DFT results

r²SCAN run on titanium silicocarbide MAX phase finished: Young's modulus (isotropic average) = 353 GPa, C11 = 382 GPa, C12 = 90.7 GPa, C13 = 104 GPa, C33 = 372 GPa, C44 = 157 GPa [lab value: Young's modulus = 320 GPa (312 MAX phase, ceramic, approximate)]